We ran r2SCAN+U on Sr2NiReO6 (I4/m) and found that its magnitude of m_s(Ni) with SOC is 1.72 μB, its magnitude of m_s(Re) with SOC is 0.45 μB and its net μ_spin (SOC) is 2.94 μB per formula unit.

When trigonal TlHgFeF₆ (#163) is calculated with r2SCAN+U, the magnitude of m_s(Fe) with SOC is 4.09 μB.

We ran r²SCAN on orthorhombic CuCrSnSe₄ (#74) and found that its magnitude of m_s(Cr) with SOC is 2.92 μB.

When monoclinic Hf₂FeGe₂ (#12) is calculated with r²SCAN, the magnitude of m_s(Fe) with SOC is 2.05 μB.

We ran r2SCAN+rVV10 on cubic Cs₂AgPuCl₆ (#225) and found that its magnitude of m_s(Pu) with SOC is 4.51 μB and its net μ_spin (SOC) is 4.84 μB per formula unit.

We ran r²SCAN on CoAu5Zn6 (C2/m) and found that its magnitude of m_s(Co) with SOC is 1.78 μB.

When rhombohedral PaTi₆Sn₄ (#166) is calculated with r²SCAN, the magnitude of m_s(Pa) with SOC is 0.73 μB, the magnitude of m_s(Ti) with SOC is 0.73 μB and the net μ_spin (SOC) is 4.55 μB per formula unit.

We ran r2SCAN+rVV10 on monoclinic K₂OsBr₆ (#12) and found that its magnitude of m_s(Os) with SOC is 1.13 μB.

When tetragonal CoNi₉Pt₂ (#123) is calculated with r²SCAN, the magnitude of m_s(Co) with SOC is 2.10 μB, the magnitude of m_s(Ni) with SOC is 0.86 μB, the magnitude of m_s(Pt) with SOC is 0.34 μB and the net μ_spin (SOC) is 9.81 μB per formula unit.

When monoclinic PdGaTeO₆ (#15) is calculated with r²SCAN, the magnitude of m_s(Pd) with SOC is 0.62 μB and the net μ_spin (SOC) is 1.00 μB per formula unit.

We ran r²SCAN on tetragonal Zr₂FeIr₂CuAl₂ (#115) and found that its magnitude of m_s(Fe) with SOC is 2.32 μB.

When monoclinic SrCuPuS₄ (#11) is calculated with r²SCAN, the magnitude of m_s(Pu) with SOC is 4.05 μB and the net μ_spin (SOC) is 3.88 μB per formula unit.

When rhombohedral Tl₃Mn₃VS₈ (#166) is calculated with r²SCAN, the magnitude of m_s(Mn) with SOC is 3.67 μB, the magnitude of m_s(V) with SOC is 1.68 μB and the net μ_spin (SOC) is 12.97 μB per formula unit.

When tetragonal Mn₂Fe₂IrPtAl₂ (#115) is calculated with r²SCAN, the magnitude of m_s(Mn) with SOC is 3.64 μB and the net μ_spin (SOC) is 0.12 μB per formula unit.

When orthorhombic CaFeHf₂N₄ (#63) is calculated with r²SCAN, the magnitude of m_s(Fe) with SOC is 2.71 μB.

We ran r²SCAN on Li4LaBi2 (P42/mnm) and found that its magnitude of m_s(La) with SOC is 0.17 μB and its net μ_spin (SOC) is 0.77 μB per formula unit.

We ran r²SCAN on tetragonal Co₂IrPd (#123) and found that its magnitude of m_s(Co) with SOC is 2.21 μB, its magnitude of m_s(Ir) with SOC is 0.79 μB, its magnitude of m_s(Pd) with SOC is 0.37 μB and its net μ_spin (SOC) is 5.39 μB per formula unit.

We ran r2SCAN+rVV10 on rhombohedral CsLiUP₂S₈ (#167) and found that its magnitude of m_s(U) with SOC is 1.81 μB.

We ran r²SCAN on monoclinic FeNiIr₂ (#12) and found that its magnitude of m_s(Fe) with SOC is 3.13 μB and its magnitude of m_s(Ni) with SOC is 0.79 μB.

When triclinic C₁₆H₁₄CuI₂N₂O₅ (#2) is calculated with r2SCAN+rVV10, the magnitude of m_s(Cu) with SOC is 0.67 μB and the net μ_spin (SOC) is 1.00 μB per formula unit.

We ran r²SCAN on orthorhombic La₆Fe₂Au (#71) and found that its magnitude of m_s(La) with SOC is 0.15 μB.

We ran r2SCAN+U on monoclinic RaPu(PO₄)₂ (#15) and found that its magnitude of m_s(Pu) with SOC is 3.50 μB and its net μ_spin (SOC) is 3.86 μB per formula unit.

We ran r2SCAN+rVV10 on monoclinic CsPuSnTe₃ (#11) and found that its magnitude of m_s(Pu) with SOC is 4.76 μB and its net μ_spin (SOC) is 4.85 μB per formula unit.

When Sr4FeOsO8 (Cmmm) is calculated with r2SCAN+U, the magnitude of m_s(Fe) with SOC is 3.93 μB and the magnitude of m_s(Os) with SOC is 1.23 μB.